First-principles data

Within LDA, TaCoCu2Al4 (P4/mmm) is found to have a unit cell volume (8 atoms) of 105.3 Å³.
Zr₄ZnC₂ (Cmcm) was studied in r²SCAN, where its unit cell volume (28 atoms) equals 460.3 Å³.
DyScSb₂ (R3̄m) was studied in r²SCAN, where its unit cell volume (hexagonal axes, 12 atoms) equals 330.1 Å³ and its volume per atom equals 27.51 Å³.
Within PET-MAD-S 1.6 (machine-learned potential), AgCuIn₄ (I422) is found to have a unit cell volume of 251.8 Å³ and a number of atoms in the cell of 12.
Within r²SCAN, orthorhombic CaSnO₃ is found to have a unit cell volume of 247.4 Å³, a number of formula units Z of 4 and a volume per atom of 12.37 Å³.
Within PET-OMat-S (machine-learned potential), YGa₂AlN₄ (P4̄2m) is found to have a unit cell volume of 104.2 Å³ and a number of formula units Z of 1.
KYHfS₄ (Pmma) was studied in r²SCAN, where its unit cell volume equals 379.5 Å³ and its number of formula units Z equals 2.
Within HSE06, SrBi₂S₄ (Cmcm) is found to have a unit cell volume (Z = 4) of 733.0 Å³.
HCdOF (Pnma) was studied in r²SCAN, where its unit cell volume (16 atoms) equals 192.0 Å³.
Within r²SCAN, Ca₂₄FeRu₅O₃₆ (P3̄) is found to have a unit cell volume (66 atoms) of 836.9 Å³.
SrGaSi (Pmmm) was studied in HSE12+SOC, where its unit cell volume (6 atoms) equals 143.8 Å³.
CaHf₂SnS₆ (Pmc2₁) was studied in r²SCAN+rVV10, where its unit cell volume (20 atoms) equals 462.0 Å³ and its volume per atom equals 23.10 Å³.